Simulation summary

We ran DFT-r2SCAN on cubic Co2FeIr [Fm-3m] and found that its unscreened Drude plasma energy is 6.77 eV, its position of the lowest plasmon resonance is 15.73 eV, its localized surface plasmon resonance quality factor −ε_1/ε_2 at 633 nm is 0.08, its solar absorptivity of the opaque material is 35 %, its fraction of daylight transmitted by a 10-nm-thick film is 19 % and its ⟨ε_2^inter⟩ (800–2500 nm) is 24.